With r2SCAN+rVV10, we obtain for MnFeSe$_{2}$I (Pmmm, orthorhombic) a unit cell volume (10 atoms) of 281.5 Å³.

Calculations on Ni$_{4}$Ag$_{5}$Sn$_{3}$ (P3m1, trigonal) with PET-OMat-S (machine-learned potential) yield a conventional cell volume (12 atoms) of 196.9 Å³.

Calculations on Ag4TeS7 (P1) with r2SCAN yield a conventional cell volume of 284.0 Å³ and a number of formula units Z of 1.

With r2SCAN, we obtain for Na$_{3}$CoFeO$_{4}$ (C2, monoclinic) a cell volume V (Z = 4) of 446.4 Å³.

Calculations on Au3Sn (Pmmn) with BEEF-vdW yield a unit cell volume of 163.2 Å³ and a number of formula units Z of 2.

Calculations on Ba$_{2}$La$_{3}$Te$_{6}$ (C2/m, monoclinic) with r2SCAN+rVV10 yield a cell volume V (Z = 2) of 894.5 Å³ and a volume per atom of 40.66 Å³.

Calculations on In5Sn6 (C2/m) with r2SCAN+rVV10 yield a unit cell volume of 600.8 Å³, a number of atoms in the cell of 22 and a volume per atom of 27.31 Å³.

With LDA, we obtain for Pb$_{2}$HgSe$_{3}$ (Immm, orthorhombic) a unit cell volume of 305.1 Å³ and a number of atoms in the cell of 12.

Calculations on Sc4Se3STe2 (C2) with HSE03+SOC yield a cell volume V of 530.6 Å³ and a number of formula units Z of 2.

With LDA, we obtain for BeZn$_{3}$Te$_{4}$ (P$\bar{4}$3m, cubic) a unit cell volume (8 atoms) of 202.2 Å³ and a volume per atom of 25.28 Å³.

Calculations on Sr$_{2}$Zr$_{3}$O$_{8}$ (C2/m, monoclinic) with HSE06 yield a unit cell volume of 399.8 Å³, a number of formula units Z of 2 and a volume per atom of 15.38 Å³.

Calculations on TiTaGe$_{2}$ (Pmmm, orthorhombic) with HISS yield a unit cell volume of 64.21 Å³ and a number of atoms in the cell of 4.

Calculations on Al$_{7}$P$_{2}$NSb$_{4}$ (R3m, rhombohedral) with r2SCAN yield a cell volume (hexagonal axes) of 1004 Å³, a number of atoms in the cell of 42 and a volume per atom of 23.90 Å³.

Calculations on GaCu$_{2}$InO$_{4}$ (P2/m, monoclinic) with MACE-MPA-0 (machine-learned potential) yield a volume of the conventional unit cell of 103.2 Å³, a number of formula units Z of 1 and a volume per atom of 12.90 Å³.

Calculations on FeZrF$_{6}$ (P$\bar{1}$, triclinic) with r2SCAN+U yield a unit cell volume of 124.2 Å³ and a number of formula units Z of 1.

Calculations on Sc$_{5}$As$_{2}$Se (Pnma, orthorhombic) with r2SCAN yield a unit cell volume of 627.8 Å³, a number of formula units Z of 4 and a volume per atom of 19.62 Å³.

With r2SCAN+rVV10, we obtain for inverse perovskite Ti$_{3}$InN a cell volume V (5 atoms) of 73.15 Å³.

Calculations on YTiN$_{2}$ (C2/m, monoclinic) with PBEsol yield a unit cell volume of 91.68 Å³, a number of atoms in the cell of 8 and a volume per atom of 11.46 Å³.

Calculations on ZrSn2PtSe8 (P2/m) with HSE06+D3 yield a unit cell volume of 309.2 Å³, a number of formula units Z of 1 and a volume per atom of 25.77 Å³.

Calculations on SnGeO4 (I-4m2) with r2SCAN yield a unit cell volume of 144.6 Å³, a number of formula units Z of 2 and a volume per atom of 12.05 Å³.

With r2SCAN, we obtain for Ti4BeSi3 (I4/mcm) a conventional cell volume (32 atoms) of 454.7 Å³.

With r2SCAN, we obtain for Hf$_{4}$GeC$_{2}$P (P$\bar{6}$m2, hexagonal) a unit cell volume (8 atoms) of 124.1 Å³.

With r2SCAN, we obtain for wurtzite aluminum nitride (P6$_{3}$mc, hexagonal) a cell volume of 41.52 Å³ and a number of formula units Z of 2.

With r2SCAN, we obtain for LiBaAuSb2 (P4/nmm) a cell volume V (10 atoms) of 270.3 Å³.

Calculations on NiAs-type zirconium monotelluride with PBE yield a unit-cell volume of 96.49 Å³ and a number of atoms in the cell of 4.

Calculations on Pr$_{6}$Fe$_{13}$Cd (I4/mcm, tetragonal) with r2SCAN yield a unit cell volume of 1578 Å³ and a number of atoms in the cell of 80.

Calculations on LiNbO3-type zinc metatitanate with PBEsol yield a cell volume (hexagonal axes) of 306.6 Å³ and a number of atoms in the cell of 30.

With PBEsol, we obtain for Sc$_{3}$GaN$_{4}$ (Pm$\bar{3}$m, cubic) a conventional cell volume of 86.53 Å³ and a number of formula units Z of 1.

With r2SCAN+U, we obtain for CuTa$_{12}$Mo$_{11}$O$_{48}$ (Fmmm, orthorhombic) a cell volume V (Z = 4) of 3433 Å³.

Calculations on LaY$_{4}$Se$_{5}$ (R$\bar{3}$m, rhombohedral) with r2SCAN yield a volume of the conventional unit cell (hexagonal axes, 30 atoms) of 742.8 Å³.

With r2SCAN, we obtain for thallium(I) iodate (R3m, rhombohedral) a cell volume (hexagonal axes, Z = 3) of 278.3 Å³.

With PET-OMat-S (machine-learned potential), we obtain for LaNiO2 (P4/mmm) a conventional cell volume of 53.80 Å³ and a number of formula units Z of 1.